First-principles data

With PET-OMat-S (machine-learned potential), we obtain for tetragonal LaVO4 in No. 141 a mean lattice thermal conductivity at 300 K of 6.328 W/(m K), a lattice thermal conductivity across the c axis at 300 K of 5.232 W/(m K), a lattice thermal conductivity along the c axis at 300 K of 8.521 W/(m K) and a mean lattice thermal conductivity at 300 K with a single isotope of each element of 6.337 W/(m K).
With DFT (PBEsol), we obtain for TlCdSbCl6 in P312 an elastic constant C13 of 13.85 GPa, an elastic constant C33 of 16.48 GPa, an elastic constant C44 of 7.56 GPa, a Poisson's ratio (Hill average) of 0.355, a longitudinal speed of sound in a polycrystal of 2.559 km/s and a transverse speed of sound in a polycrystal of 1.212 km/s.
With r2SCAN+rVV10, we obtain for a PdSi(101) [Pnma]/InGaAs2(112) [P-4m2] [zincblende (110)] stack a shortest distance across of 2.44 Å and an interface dipole of 0.26 eV.
With r2SCAN+rVV10, we obtain for a-Si0.48Al0.32B0.2O1.74 (remark: a learned potential made the glass) an electronic dielectric constant of 2.26 and a static dielectric constant of 4.69.
Calculations on Sc3Pd2Ni in P4/mmm with optB88-vdW yield a volume of 17.2 Å³/atom.
Calculations on BiU3N4 in P4/mmm with DFT (r2SCAN) yield a net spin moment (with spin-orbit coupling) of 0.91 μB per formula unit.
Calculations on Bi(0001) deposited on ZrO2(101) (tetragonal zirconia structure) with r2SCAN+rVV10 with HSE06 band edges yield an electron barrier of 1.65 eV.
Calculations on ordered GeI0.5Br1.5 in No. 12 with r2SCAN+rVV10 yield an electron mass (along b) of 0.29 m_e, an electron mass (along c) of 0.34 m_e and an electron mass (normal to the bc plane) of 2.4 m_e.
Calculations on RbK2InBr4 in No. 10 with r2SCAN+rVV10 yield a shear modulus of 7.6 GPa, a Young's modulus of 20.1 GPa, a Poisson ratio of 0.32, a density of 3.42 g/cm³, a hydrostatic bulk modulus of 18.1 GPa and a universal anisotropy index of 4.4.
With DFT (r2SCAN), we obtain for Pu in No. 194 a largest spin moment within a sphere of 5.05 μB.
Calculations on p-type transport in ordered Hg0.5Zn0.5Te in No. 115 with HSE06+SOC yield a highest power factor over relaxation time (300 K) of 4.8 ×10¹⁰ W/(m K² s), a highest power factor over relaxation time (600 K) of 15 ×10¹⁰ W/(m K² s) and a highest power factor over relaxation time (900 K) of 28 ×10¹⁰ W/(m K² s).
Calculations on garnet-type Ca3In2Si3O12 with DFT (r2SCAN) yield a strongest infrared line of 827 cm-1, a strongest infrared line's intensity of 4442 km/mol, a total infrared intensity of 14141 km/mol and a highest polar longitudinal frequency of 978 cm-1.
Calculations on C26H24Cl2CoN8O10S2 in No. 2 with r2SCAN+rVV10 yield a magnetic moment of 0.04 μB/atom.
Calculations on Ti2SiBiTe2 in P-4m2 with DFT-LDA yield a formation energy of -0.38 eV/atom.
Calculations on SrLaAuTe3 in Cmcm with r2SCAN+rVV10 yield a field gradient Vzz (Sr) of -2.55 ×10²¹ V/m², a field gradient's asymmetry (Sr) of 0.17, a quadrupole coupling size (Sr) of 18.8 MHz, a highest NQR line (Sr) of 3.12 MHz, a field gradient Vzz (La) of -2.26 ×10²¹ V/m² and a field gradient's asymmetry (La) of 0.80.
With r2SCAN+rVV10, we obtain for BaBi2SnS6 in No. 146 a band centre from the valence band top (filled shells, Sn 5s) of -8.16 eV, an electrons per atom (filled shells, Sn 5p) of 1.9, an electrons per atom (filled shells, S 3p) of 4.8 and a band centre from the valence band top (filled shells, S 3p) of -2.28 eV.
Calculations on Mg4Hg4SeSTe6 in Cm with HISS yield a theoretical band gap of 0.61 eV.
With r2SCAN with HSE06 band edges, we obtain for a native oxygen interstitial in Cu2MgO4 in No. 88 a unpaired electrons (charge +2) of 0.00, a unpaired electrons (charge +1) of 1 and a unpaired electrons (charge 0) of 0.00.
Calculations on BaRhBiAs in P4/nmm with r2SCAN+rVV10 yield a states at the Fermi level of 0.62 per eV per atom.
Calculations on LaCo in No. 63 with DFT (r2SCAN) yield a density of 7.164 g/cm³, a mean distance to the nearest neighbour of 2.613 Å, a lattice constant a of 3.944 Å, a lattice constant b of 12.06 Å, a lattice constant c of 3.857 Å and a mean distance from the La site to its 7 nearest neighbours of 3.069 Å.
With r2SCAN+U+rVV10, we obtain for Ti2I2BrCl in Pmn21 an electron mass (along a) of 7.0 m_e and an electron mass (along b) of 7.4 m_e.
Calculations on CrPd6Bi in No. 123 with DFT (r2SCAN) yield a sizes of spin moments (with spin-orbit coupling, Cr) of 3.46 μB.
With DFT (r2SCAN), we obtain for Y2HfZrAs4 in P2/m an elastic constant (C11) of 186 GPa, an elastic constant (C12) of 52.0 GPa, an elastic constant (C13) of 73.5 GPa, an elastic constant (C22) of 187 GPa, an elastic constant (C23) of 73.2 GPa and an elastic constant (C33) of 168 GPa.
Calculations on MgV2O6 in No. 162 with DFT (r2SCAN) yield a density of 4.06 g/cm³ and a cohesive energy of 5.69 eV/atom.
With r2SCAN+SOC, we obtain for ordered Ba0.5Sr1.5Ge in No. 26 (remark: The undoped crystal's own electrons and holes change the coefficient by 10 μV/K or more up to 10¹⁸ per cm³ at 600 K and up to 10¹⁹ at 900 K, and the second set's often at heavier doping and lower temperature too. Those values, of which some even have their sign reversed, hang on the gap, and on giving electrons and holes the same relaxation time. r2SCAN usually makes a gap too narrow. HSE06 gives these bands a gap of 0.54 eV) a undoped Seebeck coefficient (c, 300 K) of -355 μV/K, a undoped Seebeck coefficient (c, 600 K) of -168 μV/K and a undoped Seebeck coefficient (c, 900 K) of -138 μV/K.
Calculations on lanthanum incorporated on the hafnium site in a-Hf–Si–O (16.7 at.% Hf, 16.7 at.% Si and 66.7 at.% O) (mean over sites) with DFT (r2SCAN) (remark: the same calculation in HSE06 failed its lab check; a learned potential made the glass) yield a transition level above valence band (0/-1) of 0.76 eV.
Calculations on La2AgAu4Si3 in No. 115 with DFT (r2SCAN) yield a resistivity times mean free path along worst axis of 25.6 ×10⁻¹⁶ Ω m².
With AM05, we obtain for Ba5CaGa2O2 in No. 139 (remark: doubtful: the cell and its end members may not have kept one structure) an energy of mixing from Ca3GaO and Ba3GaO in the Pm-3m structure of 17.44 meV/atom.
Calculations on MgGaAlO4 in No. 91 with DFT (r2SCAN) yield a mean longitudinal polar phonon of 92 meV.
With r2SCAN+rVV10, we obtain for a-Hf0.53Al0.25Zr0.22O1.875 (remark: a learned potential made the glass) a Cahill-Pohl minimum thermal conductivity at 300 K of 1.0 W/(m K), a Cahill-Pohl minimum thermal conductivity at high temperature of 1.2 W/(m K), a longitudinal speed of sound of 5.33 km/s and a transverse speed of sound of 2.79 km/s.
With DFT (r2SCAN), we obtain for Na4Sc3NpS8 in No. 166 a field gradient Vzz (Sc) of 0.78 ×10²¹ V/m², a field gradient's asymmetry (Sc) of 0.72, a quadrupole coupling size (Sc) of 4.15 MHz and a highest NQR line (Sc) of 0.839 MHz.
With rVV10, we obtain for C5OsSe5 in No. 15 a theoretical smallest direct gap of 1.089 eV.